DFT results

| formula | space group | theory | result |
|---|---|---|---|
| RhPt4Ag3 | P3m1 | PBEsol | volume of the unit cell 122.9 Å³; number of atoms in the cell 8 |
| Sc2B2Se | R-3m | r2SCAN | cell volume V (hexagonal axes, Z = 3) 206.0 Å³; volume per atom 13.73 Å³ |
| hexagonal CaZnOS (calcium zinc oxysulfide) | P6$_3$mc | r²SCAN+rVV10 | conventional cell volume 136.4 Å³; number of formula units Z 2; volume per atom 17.05 Å³ |
| rhombohedral LuO$_2$Y | R$\bar{3}$m | r2SCAN | volume of the conventional unit cell (hexagonal axes, 12 atoms) 210.2 Å³ |